Simulation summary

At the r²SCAN level, B1 Co1 La1 Rh2 in P4/mmm, no. 123 shows a unit cell volume (Z = 1) of 74.35 Å³.
At the r²SCAN+rVV10 level, Na2 Se1 in Cmce, no. 64 shows a unit cell volume (Z = 4) of 292.9 Å³.
According to r²SCAN+rVV10, As5 Ca8 P1 in I$\bar{4}$, no. 82 has a conventional cell volume of 693.0 Å³ and a number of formula units Z of 2.
According to vdW-DF-C09, Ag2 Ba1 S2 in P$\bar{3}$m1, no. 164 has a unit-cell volume (Z = 1) of 115.1 Å³.
According to r²SCAN, As2 Nb2 V3 in C2/m, no. 12 has a unit-cell volume of 213.2 Å³, a number of formula units Z of 2 and a volume per atom of 15.23 Å³.
At the PBE level, Au2 Ga1 Li4 Pb1 in R3m, no. 160 shows a unit cell volume (hexagonal axes) of 409.3 Å³ and a number of formula units Z of 3.
At the r²SCAN+rVV10 level, AgBiI4 in Imma shows a unit-cell volume (Z = 4) of 912.0 Å³.
At the r²SCAN level, Li1 Pt2 Zr1 in Fm$\bar{3}$m, no. 225 shows a volume of the unit cell (16 atoms) of 260.5 Å³.
According to PET-OMat-S (machine-learned potential), C1 Ni6 Si2 in P$\bar{6}$2m, no. 189 has a volume of the unit cell of 91.35 Å³ and a number of atoms in the cell of 9.
According to PBEsol, Au1 Ni4 in Immm, no. 71 has a cell volume (Z = 2) of 117.7 Å³.
According to HSE06, Cl1 Co1 Cs2 F5 in I4mm, no. 107 (remark: doubtful) has a unit cell volume of 407.1 Å³ and a number of atoms in the cell of 18.
At the LDA level, Hf3Zn in P4/mmm shows a conventional cell volume of 75.62 Å³ and a number of formula units Z of 1.